First-principles data

crystal  functional  remark  result
cubic TaN (100) on Tl2BeF4 (001)  r2SCAN+rVV10  this method failed a lab check: work of separation  work of separation 0.81 J m⁻²
ThN (110) on hexagonal GaN (11-20), coincidence cell 3  r2SCAN+rVV10  this method failed a lab check: work of separation  work of separation 2.01 J m⁻²
Sr3P2O8 (0001) on Ca5P3O12F (0001)  r2SCAN+rVV10  -  work of separation 1.05 J m⁻²; shortest nearest-neighbor distance across the interface 2.34 Å; interface dipole barrier -1.31 eV
Fddd Ag2SO4(001) on P-3m1 HfSe2(0001)  r2SCAN+rVV10  -  work of separation 0.349 J m⁻²; interface dipole barrier 0.595 eV
F-43m GaSb(110) on P-4m2 InGaSb2(100) [zincblende (110)]  r2SCAN+rVV10  -  work of separation 1.27 J m⁻²; distance between the closest film and substrate atoms 2.65 Å; interface dipole potential step -0.01 eV
P4/mmm FeNi(001) on P-421c Pd4Se(001)  r2SCAN+rVV10  -  work of separation 4.20 J m⁻²; shortest nearest-neighbor distance across the interface 2.45 Å; CPD 0.05 eV
Tl (0001) on Tm (0001)  r2SCAN+rVV10  -  work of separation 2.08 J m⁻²; shortest nearest-neighbor distance across the interface 3.26 Å; CPD 0.161 eV
C2/c Bi2Se3O10(110) on Fd-3m Si(100), fit 2  r2SCAN+rVV10  -  work of separation 1.16 J m⁻²; shortest nearest-neighbor distance across the interface 1.71 Å; interface dipole barrier -0.313 eV
Fd-3m LaPt2(110) on Fm-3m Cu(110), fit 4  r2SCAN+rVV10  -  work of separation 2.85 J m⁻²; shortest nearest-neighbor distance across the interface 2.41 Å; CPD -1.42 eV
TiO (20-1) on InGaO3 (10-10)  r2SCAN+rVV10  this method failed a lab check: work of separation  work of separation 2.04 J m⁻²
P-3m1 HfSe2(0001) on P312 SrGeTeO6(0001)  r2SCAN+rVV10  -  work of separation 0.31 J m⁻²; shortest nearest-neighbor distance across the interface 3.15 Å; interface dipole barrier 0.64 eV
P63/mmc InSe(0001) on F-43m GaAs(111)B  r2SCAN+rVV10  -  work of separation 0.342 J m⁻²; shortest nearest-neighbor distance across the interface 2.53 Å; interface dipole barrier -0.561 eV